crystal & symmetry & functional & unit cell volume (Z = 2) [Å³] \\
\hline
K6AsI3 & P21/c & PBE & 1012 \\